Computed values

| Crystal | Space group | Case | measured | Theory | Remark | Calculated band gap [eV] |
|---|---|---|---|---|---|---|
| C12H16N2O2S | P-1 | - | - | HSE06 | - | 4.8 |
| AsCuPdSSe | No. 36 | - | - | r2SCAN | - | 0.0 |
| K2CeCuCl8 | P-1 | - | - | HSE06 | - | 2.5 |
| As₃I₅In₂Zn₄ | No. 25 | - | - | an optimally tuned hybrid with spin-orbit coupling | - | 1.4 |
| Cu₂HgSe₂SnTe₂ | No. 5 | - | - | HSE06 | - | 0.4 |
| cadmium zinc selenide Cd₄ZnSe₅ | No. 82 | -3.6% biaxial strain in the (001) plane, other dimensions held | - | HSE06 | - | 1.8 |
| C₈H₆Br₂Cl₂CuN₄ | No. 14 | - | - | HSE06 | - | 2.6 |
| Al₃P₂Sb | No. 156 | -1.6% uniaxial strain along [11-20] | - | r²SCAN0 | - | 1.5 |
| B₂S₂Se | No. 109 | - | - | HSE06 | - | 3.0 |
| Sr₅Au₂Zn intermetallic | No. 140 | - | - | r2SCAN | - | 0.0 |
| GeLa₈S₄Se₃ | No. 166 | - | - | HSE06 | - | 0.0 |
| BiCe₃Cl₄O₄ | No. 25 | - | - | HSE06 | - | 3.2 |
| Mg₃Y₂CuAu intermetallic | No. 5 | Amm2 order | - | AM05 | - | 0.0 |
| silver indium telluride AgInTe₂ | No. 121 | +1% biaxial strain in the (110) plane, other dimensions held | unstrained AgInTe2 (I-42d): band gap = 0.95 eV (300 K, thermal gap) | DD-r²SCANH | - | 1.9 |
| CePtZn intermetallic | No. 62 | - | - | r2SCAN | - | 0.0 |
| SiSn | P-3m1 | +2% uniaxial strain along [11-20], other dimensions held | - | HSE06 | doubtful | 0.7 |